Calculated properties

1. HfS2 (hafnium(IV) sulfide) in P6_3/mmc, No. 194, Li interstitial (Li_i): r²SCAN+rVV10 with HSE06 band edges E(0/+) - E_VBM 1.85 eV, E_CBM - E(0/+) 0.03 eV
2. rutile tin(IV) oxide, Sb substituting for Sn (Sb_Sn): HSE06 (remark: further charges may be stable) E(0/+) - E_VBM 2.82 eV, E_CBM - E(0/+) 0.03 eV [measured: SnO2 (P42/mnm): defect level below the conduction band 35 meV (for Sb, donor); SnO2 (rutile, P42/mnm): defect level below the conduction band 0.034 eV (for Sb, donor, donor density 9.2e15 cm-3)]
3. tetragonal SiS2 in I-42d, Si vacancy: HSE06 (remark: further charges may be stable) E(0/2+) - E_VBM 1.01 eV, E_CBM - E(0/2+) 3.19 eV, E(2−/0) - E_VBM 2.75 eV, E_CBM - E(2−/0) 1.45 eV, E(4−/2−) - E_VBM 3.88 eV, E_CBM - E(4−/2−) 0.32 eV
4. ordered Mg0.75Zn0.25S in P-43m, No. 215, Zn-on-S antisite defect (Zn_S): DD-RSH-CAM E(3+/4+) - E_VBM 1.30 eV, E_CBM - E(3+/4+) 3.81 eV, E(2+/3+) - E_VBM 1.32 eV, E_CBM - E(2+/3+) 3.78 eV, E(+/2+) - E_VBM 3.21 eV, E_CBM - E(+/2+) 1.89 eV
5. CaZnO2 in Pna21, La on Ca's site: r²SCAN with HSE06 band edges E(0/+) - E_VBM 3.77 eV, E_CBM - E(0/+) 0.07 eV
6. monoclinic hafnium(IV) oxide, Si substituting for Hf neighboring a Cu interstitial (Si_Hf–Cu_i): HSE06 E(2+/3+) - E_VBM 0.65 eV, E_CBM - E(2+/3+) 5.04 eV, E(+/2+) - E_VBM 2.54 eV, E_CBM - E(+/2+) 3.15 eV, E(0/+) - E_VBM 4.12 eV, E_CBM - E(0/+) 1.57 eV
7. Nb2S9 in P-1, No. 2, Cl substituting for S (Cl_S), Wyck. 2i, x/a = 0.4, y/b = 0.09, z/c = 0.21: HSE06 E(−/0) - E_VBM 0.63 eV, E_CBM - E(−/0) 1.41 eV
8. Zn3TeS2 in Cc, No. 9, Te-on-Zn antisite defect (Te_Zn), Wyckoff position 4a (0.04, 0.4, 0.03): r²SCAN with HSE06 band edges E(2−/−) - E_VBM 1.92 eV, E_CBM - E(2−/−) 0.66 eV
9. half-Heusler NiYSb, Te substituting for Sb (Te_Sb): r²SCAN with HSE06 band edges E(0/+) - E_VBM 0.41 eV, E_CBM - E(0/+) 0.03 eV
10. Sc3YO6 in Ia-3, No. 206, Mn substituting for Sc (Mn_Sc): r²SCAN with HSE06 band edges (remark: further charges may be stable) E(+/2+) - E_VBM 0.55 eV, E_CBM - E(+/2+) 4.87 eV, E(0/+) - E_VBM 2.19 eV, E_CBM - E(0/+) 3.22 eV, E(−/0) - E_VBM 2.89 eV, E_CBM - E(−/0) 2.52 eV
11. Tb2S3 in Pnma, S vacancy, site 4c at 0.27 0.25 0.2: DD-RSH-CAM (remark: further charges may be stable; 4f levels left out) E(+/2+) - E_VBM 1.41 eV, E_CBM - E(+/2+) 0.08 eV, E(0/+) - E_VBM 1.47 eV, E_CBM - E(0/+) 0.02 eV
12. In2MoO10Te2 in P2_1/c, No. 14, In vacancy (V_In), 4e site (0.18, 0.74, 0.13): HSE06 E(−/+) - E_VBM 1.73 eV, E_CBM - E(−/+) 2.18 eV, E(3−/−) - E_VBM 1.81 eV, E_CBM - E(3−/−) 2.11 eV